DFT results

Crystal, Theory, Result
Cmcm TiSi2(010) on P2/c InNbO4(010), r2SCAN+rVV10, minimum interfacial distance 1.98 Å; interface dipole 0.20 eV
P4/mmm TiAl(101) on Cmcm Ca3VN3(010), r2SCAN+rVV10, minimum interfacial distance 1.98 Å; interface dipole 2.72 eV
Fm3̄m ErSb(100) grown on Pnnm In₄Se₃(010), r2SCAN+rVV10, minimum interfacial distance 2.92 Å; interface dipole -0.26 eV
P-43m Cu3TaS4(110) on Pnma LaFeO3(100), r2SCAN+rVV10, minimum interfacial distance 1.94 Å
R32 Ni₃Se₂(011̄2) grown on F4̄3m InP(110), r2SCAN+rVV10, minimum interfacial distance 2.24 Å; interface dipole 0.26 eV
P21/m Ir4Si5(001) on I41md NbP(001), r2SCAN+rVV10, minimum interfacial distance 2.32 Å
Fd3̄m HfMo₂(100) grown on Fd3̄m Gd₂Ti₂O₇(100), r2SCAN+rVV10, minimum interfacial distance 2.03 Å; interface dipole 1.00 eV
Fm3̄m Co(110) grown on F4̄3m AlSb(110), r2SCAN+rVV10, minimum interfacial distance 2.49 Å; interface dipole -0.0450 eV
Pm3̄m PrCd(100) grown on P4₂/nmc HfO₂(001), r2SCAN+rVV10, minimum interfacial distance 2.32 Å; interface dipole -1.31 eV
Fm3̄m Fe₃Al(110) grown on P4̄m2 AlGaAs₂(100) [zincblende (110)], r2SCAN+rVV10, minimum interfacial distance 2.37 Å; interface dipole 0.65 eV
I4/mmm WSi2(001) on Ia-3 Lu2O3(100), r2SCAN+rVV10, minimum interfacial distance 1.62 Å; interface dipole 0.38 eV
Pm3̄m NiAl(111) grown on P4/mmm K₂PtCl₄(100), r2SCAN+rVV10, minimum interfacial distance 2.18 Å; interface dipole 1.89 eV
"F-43m AlP(100) on I-42d ZnSiAs2(100), fit 3", r2SCAN+rVV10, minimum distance across the interface 2.32 Å; interface dipole 0.39 eV
P6̄m2 MoP(101̄1) grown on P4₂/mnm TiO₂(100), r2SCAN+rVV10, minimum interfacial distance 2.04 Å; interface dipole -0.96 eV
Pm-3m AuZn(110) on F-43m GaSb(110), r2SCAN+rVV10, minimum interfacial distance 2.56 Å; interface dipole 0.597 eV
Pm-3m MgPd(100) on R-3 Zn2SiO4(11-20), r2SCAN+rVV10, minimum interfacial distance 1.91 Å; interface dipole -2.30 eV
I41/amd TaBO4(110) on C2/c ZnSiO3(100), r2SCAN+rVV10, minimum interfacial distance 2.00 Å
Fm3̄m Cu(111) grown on P3̄c1 Mg₄Nb₂O₉(0001), r2SCAN+rVV10, minimum interfacial distance 2.47 Å; interface dipole 1.50 eV
Fddd TiSi₂(001) grown on P3̄m1 SrMg₂Bi₂(0001), r2SCAN+rVV10, minimum interfacial distance 2.59 Å; interface dipole 0.26 eV
P6₃/mmc La(0001) grown on R3̄m Bi₂Te₃(0001), r2SCAN+rVV10, minimum interfacial distance 3.04 Å
Pmmn RuB₂(110) grown on Pnnm InS(100), r2SCAN+rVV10, minimum interfacial distance 1.81 Å; interface dipole 0.195 eV
Pm3̄m TbMg(110) grown on P4₂/mnm ZnF₂(110), r2SCAN+rVV10, minimum interfacial distance 1.95 Å; interface dipole -0.999 eV
Fm-3m Ag(110) on P21/c NdCuS2(001), r2SCAN+rVV10, minimum interfacial distance 2.42 Å; interface dipole -0.0844 eV
Im-3m Nb(100) on R-3c Ga2O3(01-12), r2SCAN+rVV10, minimum interfacial distance 2.12 Å; interface dipole -0.532 eV
I4₁md NbP(001) grown on P2/c NiWO₄(010), r2SCAN+rVV10, minimum interfacial distance 2.05 Å
P6₃/mmc NiSb(101̄0) grown on F4̄3m InAs(110), r2SCAN+rVV10, minimum interfacial distance 2.51 Å; interface dipole 0.219 eV
P6/mmm HfB₂(101̄1) grown on F4̄3m InSb(110), r2SCAN+rVV10, minimum interfacial distance 2.27 Å; interface dipole 0.251 eV
P6/mmm FeSn(0001) on P-3m1 CaI2(0001), r2SCAN+rVV10, minimum interfacial distance 3.50 Å; interface dipole 0.448 eV
"Cmcm YGe3(001) on F-43m BeS(111)A, fit 3", r2SCAN+rVV10, minimum interfacial distance 2.31 Å
P4/mmm NbIr(101) grown on R3̄c Fe₂O₃(0001), r2SCAN+rVV10, minimum interfacial distance 2.07 Å; interface dipole 0.94 eV
P2₁/m Nb₂Se₃(101̄) grown on P2₁ HfZrO₄(001) [ferroelectric hafnia (100)], r2SCAN+rVV10, minimum interfacial distance 2.15 Å; interface dipole -0.07 eV
Cmcm ScGe₂(010) grown on I4/mcm AgAuF₄(100), r2SCAN+rVV10, minimum interfacial distance 1.85 Å; interface dipole -3.23 eV